Computed values

Cs2MnF5 [P4/mmm] | HSE06 | volume of the unit cell: 179.0 Å³ | number of atoms in the cell: 8
AgCuZnSiSe4 [I-4] | PET-OMat-S (machine-learned potential) | volume of the unit cell (16 atoms): 373.6 Å³ | volume per atom: 23.35 Å³
YCl3 [C2/m] | r2SCAN+D3 | volume of the unit cell: 484.6 Å³ | number of atoms in the cell: 16
Mn₅Si₃ [#193] | PBEsol | volume of the unit cell: 176.5 Å³ | number of atoms in the cell: 16 | volume per atom: 11.03 Å³
orthorhombic VPO₄ [#63] | SevenNet-0 (machine-learned potential) (remark: not the ground state) | volume of the unit cell: 271.3 Å³ | number of formula units Z: 4
Mg₂CdZn₃O₆ [#146] | PET-OMat-S (machine-learned potential) | volume of the unit cell (hexagonal axes): 468.5 Å³ | number of atoms in the cell: 36
CdZnGe2Bi4 [I-4] | PET-OMat-S (machine-learned potential) | volume of the unit cell: 558.6 Å³ | number of atoms in the cell: 16
SrGeO3 [Pm-3m] | HISS | volume of the unit cell (5 atoms): 53.74 Å³
Si₃N₂P₂ [#11] | LDA | volume of the unit cell: 195.4 Å³ | number of atoms in the cell: 14
AlVC2 [P3m1] | PBEsol | volume of the unit cell: 125.3 Å³ | number of formula units Z: 3
NbMo [#227] | HSE03 | volume of the unit cell: 262.3 Å³ | number of formula units Z: 8
HfRh2Zn [Fm-3m] | HISS | volume of the unit cell (16 atoms): 239.7 Å³
TaI₃Br [#12] | r2SCAN+D3(BJ) | volume of the unit cell (20 atoms): 693.5 Å³
Ni2ScIn [Fm-3m] | PET-OMat-S (machine-learned potential) | volume of the unit cell (16 atoms): 246.6 Å³
Ti₅Co₄Al [#123] | PBEsol | volume of the unit cell: 133.9 Å³ | number of formula units Z: 1
Pb2TiO4 [P42/mbc] | r2SCAN | volume of the unit cell: 454.7 Å³ | number of atoms in the cell: 28